Task: estimate the MACE-MPA-0+D3(BJ) (machine-learned potential) result for GaAl2P3 [Imm2].
Answer: unit cell volume (12 atoms) 242.4 Å³

Task: estimate the vdW-DF-C09 result for HfPtNiSi2 [I-4m2].
Answer: unit cell volume 146.4 Å³ and number of atoms in the cell 10

Q: What does HSE06 give for CuAgBr2 [P-4m2]?
A: The unit cell volume is 108.1 Å³, the number of atoms in the cell is 4 and the volume per atom is 27.02 Å³.

Task: estimate the r²SCAN result for Co5NiPt3 [P31m].
Answer: unit cell volume (Z = 1) 113.2 Å³

Q: What does PBEsol give for In3SiCP2N [Pm]?
A: The unit cell volume (Z = 1) is 145.0 Å³.

Q: What does r²SCAN give for half-Heusler TiNiPb?
A: The unit cell volume is 216.1 Å³ and the number of formula units Z is 4.

Task: estimate the PET-OMat-S (machine-learned potential) result for Ni5CoSi2Ge [Amm2].
Answer: unit cell volume 203.3 Å³ and number of atoms in the cell 18

Task: estimate the PET-OMat-S (machine-learned potential) result for CuAuBrI [Pmm2].
Answer: unit cell volume 116.3 Å³ and number of atoms in the cell 4

Q: What does r²SCAN give for LiCu3Si [R3m]?
A: The unit cell volume (hexagonal axes, Z = 3) is 174.6 Å³ and the volume per atom is 11.64 Å³.

Task: estimate the PET-OMat-S (machine-learned potential) result for Ag4Ge2S4TeSe [Cm].
Answer: unit cell volume 600.3 Å³ and number of atoms in the cell 24

Q: What does LAK give for rock-salt CdTe [Fm-3m]?
A: The unit cell volume (8 atoms) is 242.7 Å³ and the volume per atom is 30.34 Å³.

Task: estimate the PET-OMat-S (machine-learned potential) result for PdNiSi2 [Pmc21].
Answer: unit cell volume 108.4 Å³ and number of formula units Z 2

Q: What does r2SCAN+rVV10 give for K2InCl3 [Pmmn]?
A: The unit cell volume is 364.2 Å³, the number of formula units Z is 2 and the volume per atom is 30.35 Å³.

Q: What does r2SCAN+U give for Fe2O3(OH) [C2/m]?
A: The unit cell volume (28 atoms) is 251.4 Å³.

Q: What does r²SCAN give for Hf6ZnSe2 [P-62m]?
A: The unit cell volume (Z = 1) is 172.5 Å³ and the volume per atom is 19.17 Å³.

Q: What does SevenNet-0 (machine-learned potential) give for ordered Mg0.5Cd0.5Se [R3m]?
A: The unit cell volume (hexagonal axes) is 340.9 Å³ and the number of atoms in the cell is 12.